Simulation summary

Task: estimate the DFT-r2SCAN result for a neutral Mo-on-Ta antisite (site 2 of 3) in Hf2Ta3Mo3C8 [P1] (32-atom cell) (remark: doubtful: the cells may differ in a second way, such as a distortion that only some of them made, so their differences needn't come from the stated change).
Answer: largest displacement magnitude among host-lattice atoms 0.184 Å

Task: estimate the DFT-r2SCAN result for the neutral H interstitial in MnFe<sub>5</sub>CoNi [Immm] (32-atom cell).
Answer: largest displacement magnitude among host-lattice atoms 0.233 Å

Q: What does DFT-r2SCAN give for a neutral native Hf interstitial in Hf<sub>3</sub>Ti<sub>2</sub>Pt<sub>3</sub> [P6<sub>3</sub>/mcm] (32-atom cell)?
A: The largest displacement magnitude among host-lattice atoms is 2.961 Å.

Q: What does DFT-PBEsol give for a neutral native Ag interstitial in Ca<sub>2</sub>AgTeO<sub>6</sub> [P1] (30-atom cell)?
A: The largest displacement magnitude among host-lattice atoms is 1.559 Å.

Q: What does DFT-PBEsol give for the neutral H interstitial in KTaO<sub>3</sub> (KTO) [Pm-3m] (40-atom cell)?
A: The largest displacement magnitude among host-lattice atoms is 0.152 Å.